First-principles data

monoclinic yttrium iron carbide Y2Fe17C2 in #12 was studied in DFT (r2SCAN), where its unscreened plasma frequency equals 2.07 eV, its rms electron group velocity at EF equals 2.13 ×10⁵ m/s, its bulk resistivity × electron mean free path equals 28.9 ×10⁻¹⁶ Ω m², its plasma frequency along the direction where it is lowest equals 1.90 eV, its ωp,max equals 2.22 eV and its product of bulk resistivity and mean free path (ρ0λ) along the optimal axis equals 27.2 ×10⁻¹⁶ Ω m².
Within DFT (r2SCAN), orthorhombic titanium copper silicide Ti3Cu4Si4 in #71 is found to have an unscreened plasma frequency of 2.68 eV, an rms electron group velocity at EF of 3.00 ×10⁵ m/s, a bulk resistivity × electron mean free path of 22.8 ×10⁻¹⁶ Ω m², a plasma frequency along the direction where it is lowest of 2.36 eV, an ωp,max of 3.13 eV and a product of bulk resistivity and mean free path (ρ0λ) along the optimal axis of 16.9 ×10⁻¹⁶ Ω m².